First-principles data

formula	symmetry	theory	result
rhombohedral perovskite lanthanum aluminum oxide	-	LDA	conventional cell volume (hexagonal axes, 30 atoms) 315.0 Å³; volume per atom 10.50 Å³
BaCuZnAl	R3m, No. 160	PET-MAD-S 1.6 (machine-learned potential)	unit cell volume (hexagonal axes, 12 atoms) 291.4 Å³
LiCrMo2O8	P2	r2SCAN+U	unit cell volume (Z = 1) 128.4 Å³; volume per atom 10.70 Å³
UCo4B	P6/mmm, No. 191	r2SCAN	conventional cell volume (Z = 2) 143.4 Å³; volume per atom 11.95 Å³
Na2Ca(O2)2	P21/c, No. 14	HSE06	unit-cell volume (14 atoms) 177.4 Å³
paraelectric SnPS3	-	PBE	cell volume V (20 atoms) 485.4 Å³
Zr2TaSb	P4/mmm, No. 123	r2SCAN	cell volume (4 atoms) 84.24 Å³
CoPd2Al3	P4/mmm, No. 123	LDA	volume of the unit cell 77.23 Å³; number of atoms in the cell 6; volume per atom 12.87 Å³
HgF	I4/mmm	RPBE	volume of the unit cell (8 atoms) 203.7 Å³
KUWO6	P4/nmm, No. 129	r2SCAN+U	unit cell volume (18 atoms) 271.6 Å³; volume per atom 15.09 Å³
CaNbSn	I4/mmm, No. 139	PET-MAD-S 1.6 (machine-learned potential)	volume of the unit cell (12 atoms) 300.5 Å³
Zr4RuRh3	Amm2	PET-OMAD-S (machine-learned potential)	unit cell volume (16 atoms) 279.1 Å³
Cu2ZnSiO4	I-4, No. 82	r2SCAN	unit cell volume (Z = 2) 178.2 Å³
Mg4Bi2O	I4/mmm	MACE-MPA-0 (machine-learned potential)	unit cell volume (Z = 2) 284.2 Å³
Sn3PbGe8	Cm, No. 8	PBEsol	volume of the conventional unit cell (24 atoms) 647.1 Å³
La3RhC4	P-1, No. 2	PBEsol	cell volume 137.7 Å³; number of formula units Z 1; volume per atom 17.21 Å³
MoPt2-type VPt2	-	rev-vdW-DF2	unit cell volume 87.26 Å³; number of formula units Z 2
ordered MgS0.5Se0.5	P3m1, No. 156	BLYP	volume of the conventional unit cell (4 atoms) 104.6 Å³
Ta2ZrV2N5	P3m1, No. 156	TM	volume of the unit cell (Z = 1) 102.2 Å³
SrYAl2Ga2	Imm2, No. 44	r2SCAN+D3(BJ)	unit cell volume 248.4 Å³; number of formula units Z 2; volume per atom 20.70 Å³
Fe3CoB4	Pm, No. 6	r2SCAN	unit-cell volume 63.76 Å³; number of atoms in the cell 8
BaSrPtH6	C2221, No. 20	r2SCAN	unit cell volume (Z = 4) 478.8 Å³
VCl3	R-3	PBE	cell volume V (hexagonal axes) 679.0 Å³; number of atoms in the cell 24
Mn3PtAs	P-4m2, No. 115	PBEsol	unit cell volume 88.16 Å³; number of formula units Z 1